Computed values

1. tetragonal In₄Ag₄Mg₅ (space group I4/m, No. 87): r2SCAN Mg–Ag nearest-neighbor distance 2.75 Å, Ag–In nearest-neighbor distance 2.83 Å
2. La2Au (space group I4/mcm): r2SCAN La–Au nearest-neighbor distance 3.22 Å
3. HfCoIr (space group Imma): r2SCAN Co–Co nearest-neighbor distance 2.43 Å, Co–Ir nearest-neighbor distance 2.52 Å, Hf–Co nearest-neighbor distance 2.87 Å
4. ScHf4Al (space group C2/m): r2SCAN Hf–Hf nearest-neighbor distance 3.02 Å, Hf–Al nearest-neighbor distance 3.07 Å, Sc–Hf nearest-neighbor distance 3.07 Å
5. hexagonal Co₇Gd₂B₃ (space group P6/mmm, No. 191): r2SCAN Co–B nearest-neighbor distance 2.05 Å, Co–Co nearest-neighbor distance 2.43 Å, Gd–Co nearest-neighbor distance 2.88 Å
6. monoclinic Bi₂PtRhBa (space group P2₁/m, No. 11): r²SCAN+rVV10 Rh–Bi nearest-neighbor distance 2.70 Å, Pt–Bi nearest-neighbor distance 2.78 Å, Ba–Rh nearest-neighbor distance 3.23 Å
7. monoclinic CrIn₂LiBr₆ (space group P2₁/c, No. 14): r²SCAN+U+rVV10 Cr–Br nearest-neighbor distance 2.52 Å, Li–Br nearest-neighbor distance 2.68 Å, In–Br nearest-neighbor distance 3.29 Å
8. monoclinic Ga₂MgCl₈ (space group C2/c, No. 15): r²SCAN+rVV10 Ga–Cl nearest-neighbor distance 2.13 Å, Mg–Cl nearest-neighbor distance 2.50 Å
9. orthorhombic Co₂YLaSi₄ (space group Amm2, No. 38): r2SCAN Co–Si nearest-neighbor distance 2.20 Å, Y–Si nearest-neighbor distance 3.02 Å, La–Si nearest-neighbor distance 3.09 Å
10. Li3VS4 (space group P-43m): r²SCAN+rVV10 V–S nearest-neighbor distance 2.15 Å, Li–S nearest-neighbor distance 2.44 Å
11. monoclinic MnHgNa₂Cl₆ (space group P2₁/c, No. 14): r²SCAN+U Mn–Cl nearest-neighbor distance 2.51 Å, Hg–Cl nearest-neighbor distance 2.64 Å, Na–Cl nearest-neighbor distance 2.79 Å
12. hexagonal Laves phase Fe₂Ta: r2SCAN Fe–Fe nearest-neighbor distance 2.39 Å, Ta–Fe nearest-neighbor distance 2.80 Å